Calculated properties

We ran r2SCAN on CaZrCu2 in P4/mmm, tetragonal and found that its Fermi-level density of states is 0.68 per eV per atom. When Ta2C in Pbcn, orthorhombic is calculated with r2SCAN, the Fermi-level density of states is 0.28 per eV per atom. We ran r2SCAN on Mn2Cu3Sb4 in P63/mmc, hexagonal and found that its Fermi-level density of states is 0.27 per eV per atom. We ran r2SCAN on Mg3Ag2In3 in R32, rhombohedral and found that its Fermi-level density of states is 0.37 per eV per atom. We ran r2SCAN on YVGe in P4/nmm, tetragonal and found that its Fermi-level density of states is 0.39 per eV per atom. When UHfN2 in R-3m is calculated with r2SCAN, the Fermi-level density of states is 0.33 per eV per atom. We ran r2SCAN on Ca5Ga2As in I4/mcm, tetragonal and found that its Fermi-level density of states is 0.48 per eV per atom. We ran r2SCAN on Ta2Co12P7 in P-6 and found that its Fermi-level density of states is 0.33 per eV per atom. When Ba4AuIn3 in P4/mmm, tetragonal is calculated with r2SCAN, the Fermi-level density of states is 0.66 per eV per atom. We ran r2SCAN on Zr2Co2Al in Cmmm, orthorhombic and found that its Fermi-level density of states is 0.49 per eV per atom. We ran r2SCAN on Hf2CoRh in Fm-3m, cubic and found that its Fermi-level density of states is 0.52 per eV per atom. We ran r2SCAN on SrBi(BO3)2 in C2/c, monoclinic and found that its Fermi-level density of states is 0.28 per eV per atom.